First-principles data

crystal; symmetry; theory; result
FeHfBr6; C2/c; r2SCAN+U+rVV10; "average Bader volume of Fe 11.8 Å³; average Bader volume of Hf 12.4 Å³; average Bader volume of Br 34.8 Å³"
Mn3 O24 P6 Sn2 V1; No. 146; r2SCAN+U; "average Bader volume of Mn 9.4 Å³; average Bader volume of Sn 15.9 Å³; average Bader volume of V 6.6 Å³; average Bader volume of P 2.8 Å³; average Bader volume of O 15.3 Å³"
Mg2Rh4GaGe; P4/mmm; r²SCAN; "average Bader volume of Mg 4.8 Å³; average Bader volume of Rh 18.8 Å³; average Bader volume of Ga 12.2 Å³; average Bader volume of Ge 13.6 Å³"
Co4 Sc5 Zn1; No. 123; r²SCAN; "average Bader volume of Sc 11.1 Å³; average Bader volume of Co 20.8 Å³; average Bader volume of Zn 23.0 Å³"
GeSiON2; Cm; r²SCAN; "average Bader volume of Ge 8.1 Å³; average Bader volume of Si 3.1 Å³; average Bader volume of O 18.0 Å³; average Bader volume of N 16.9 Å³"
Bi2 Cd1 Np1 O8; No. 65; r²SCAN; "average Bader volume of Bi 15.6 Å³; average Bader volume of Cd 15.2 Å³; average Bader volume of Np 14.2 Å³; average Bader volume of O 14.7 Å³"
CuZn5; Cm; r²SCAN; "average Bader volume of Cu 13.1 Å³; average Bader volume of Zn 13.5 Å³"
Mg5 S6 Sc1; No. 12; r²SCAN; "average Bader volume of Mg 5.7 Å³; average Bader volume of Sc 11.5 Å³; average Bader volume of S 29.1 Å³"
Sc3BO6; Cmc21; r²SCAN; "average Bader volume of Sc 8.4 Å³; average Bader volume of B 1.3 Å³; average Bader volume of O 12.4 Å³"
B2 C1 Pt2 Sr1; No. 139; r²SCAN; "average Bader volume of Sr 15.8 Å³; average Bader volume of Pt 19.1 Å³; average Bader volume of B 5.2 Å³; average Bader volume of C 16.4 Å³"
N3 Ru1 Sr1; No. 10; r²SCAN; "average Bader volume of Sr 17.2 Å³; average Bader volume of Ru 17.8 Å³; average Bader volume of N 12.7 Å³"
lanthanum hafnium oxynitride; No. 24; r²SCAN; "average Bader volume of La 18.7 Å³; average Bader volume of Hf 10.0 Å³; average Bader volume of O 13.3 Å³; average Bader volume of N 14.3 Å³"